DFT results

Co21Ga2B6 (100) (space group No. 225), top layer half a plane of Ga, then B / r2SCAN / work function 4.56 eV
Ni3Zn (space group No. 139) / LDA (remark: doubtful: it includes the strain energy of another functional's geometry) / formation energy from the elements -0.14 eV per atom
FePtNiCu (space group I-4m2) / PBEsol / formation energy from the elements -0.13 eV per atom
LaWON2 (space group No. 14) / r2SCAN (remark: metallic, and in good metals electrons carry most of the heat) / Pugh's ratio B/G 2.19 / longitudinal wave speed cL 6.18 km/s / shear wave velocity 3.29 km/s / average elastic wave velocity vm 3.68 km/s / T_Debye 469 K / glass limit of κ_lat 1.3 W m-1 K-1
post-perovskite CaSnO3 / r2SCAN / vibrational free energy at 50 K 64 meV atom⁻¹ / vibrational free energy at 100 K 63 meV atom⁻¹ / vibrational free energy at 200 K 55 meV atom⁻¹ / vibrational free energy at 298 K 40 meV atom⁻¹ / vibrational free energy at 600 K -44 meV atom⁻¹ / vibrational free energy at 1000 K -211 meV atom⁻¹
MgCN2 (space group No. 194), holes in the valence band / r²SCAN + spin-orbit coupling / (S²σ/τ)_max at T = 300 K 14 ×10¹⁰ W/(m K² s) / (S²σ/τ)_max at T = 600 K 39 ×10¹⁰ W/(m K² s) / (S²σ/τ)_max at T = 900 K 62 ×10¹⁰ W/(m K² s)
Au8Zn2Sb (space group No. 12) / r2SCAN / ρλ along the worst axis 15.3 ×10⁻¹⁶ Ω m²
CuHgSeBr (space group No. 51), H in an interstitial position / the study of a defect in HSE06 (with r²SCAN's lattice and size correction) / donor level below the CBM (HSE06) 0.72 eV / EA − E_VBM of the defect (HSE06) 1.08 eV / ionisation energy of the defect's deepest level with respect to the nearer band edge (HSE06) 0.72 eV / HSE06 ΔE_form(H_i, q = +1) at the top of the valence band with the chemical potential taken from H2 gas 0.78 eV